Computed values

monoclinic Cs6GaSb3 (P21/m), 121Sb Mössbauer resonance
functional: r2SCAN+rVV10
average isomer shift relative to InSb: 0.68 mm/s

rhombohedral Co3NiSb12 (R-3), 121Sb Mössbauer resonance
functional: r²SCAN
average isomer shift relative to InSb: -0.89 mm/s

tetragonal Ir4La2Sb3Sn (P-4m2), 121Sb Mössbauer resonance
functional: r²SCAN
average isomer shift relative to InSb: 2.48 mm/s

tetragonal Ag3Sb4ScSr2 (P-4m2), 121Sb Mössbauer resonance
functional: r2SCAN+rVV10
average isomer shift relative to InSb: -0.04 mm/s

tetragonal Ca2IrNi3Sb4 (P-4m2), 121Sb Mössbauer resonance
functional: r²SCAN
average isomer shift relative to InSb: 1.23 mm/s

triclinic FeO24P6Sb2V3 (P1), 121Sb Mössbauer resonance
functional: r²SCAN
average isomer shift relative to InSb: -8.58 mm/s

orthorhombic CdNa2Sb2Yb (Pmc21), 121Sb Mössbauer resonance
functional: r2SCAN+rVV10
average isomer shift relative to InSb: 1.06 mm/s